DFT results

Crystal; Space group; Functional; Volume [Å^3/atom]
RhNi intermetallic; I4_1/amd; PBEsol; 12.1
indium aluminum gallium arsenide InAlGa2As4; Amm2; PET-OMAD-S (machine-learned potential); 24.1